DFT results

Fe₂CoAl₂B₂ in #65
functional: r²SCAN
quadrupole coupling size (B): 0.363 MHz
highest NQR line (B): 0.189 MHz

Cs₃Tl₂NpSe₆ in #12
functional: r2SCAN+rVV10
field gradient Vzz (Tl): -3.42 ×10²¹ V/m²
field gradient's asymmetry (Tl): 0.34

Sc₅RuIn₂ in #55
functional: r²SCAN
interband ε2 (3 eV): 14
interband ε2 (5 eV): 7.8

Cs3LiTi7O16 in P1, O vacancy, site 1a at 0.15 0.44 0.23, in the growth that favours it most
functional: r2SCAN with HSE06 band edges
remark: further charges may be stable
formation energy with Fermi level in mid gap: -1.88 eV

Fe₁₃Co₂ in #12, (312) facet
functional: r²SCAN
work function: 4.89 eV

CaSb₂Te₄ in #166, mobile holes (h⁺)
functional: HSE06 with spin–orbit coupling
Seebeck coefficient at 900 K (doping 1e+19 per cm³): 334 μV/K
Seebeck coefficient at 900 K (doping 1e+20 per cm³): 178 μV/K
Seebeck coefficient at 900 K (doping 1e+21 per cm³): 88 μV/K

CaIn₄ in #12
functional: r²SCAN
electrons per atom (filled shells, In 5s): 1.2
band centre from the Fermi level (filled shells, In 5s): -5.84 eV
electrons per atom (filled shells, In 5p): 2.2
band centre from the Fermi level (filled shells, In 5p): -3.05 eV

Sc₂NiRh₅B₂ in #127
functional: r²SCAN
plasma frequency: 3.19 eV
rms Fermi velocity: 3.33 ×10⁵ m/s
resistivity times mean free path: 18.2 ×10⁻¹⁶ Ω m²
lowest plasma frequency: 2.35 eV
highest plasma frequency: 4.40 eV
resistivity times mean free path along best axis: 10.1 ×10⁻¹⁶ Ω m²

PbCu₂SiS₄ in #154
functional: HSE
calculated band gap: 2.31 eV
expt.: PbCu2SiS4 (α, trigonal): band gap = 1.69 eV

SrAgSBr in #166
functional: r2SCAN+rVV10
electron density of states mass: 0.42 m_e
effective density of conduction states at 300 K: 6.9e+18 per cm³
distance to the next conduction band: 0.91 eV
hole mass: 2.7 m_e
hole density of states mass: 4.3 m_e
effective density of valence states at 300 K: 2.2e+20 per cm³

MgHfO₃ in #161, Mg vacancy hopping, ion charge: 2, path: the easiest
functional: HSE06 on a learned potential's paths
migration barrier: 2.88 eV

Sc₄Mo₂Ge₃C₃ in #15
functional: r²SCAN
states at the Fermi level: 0.25 per eV per atom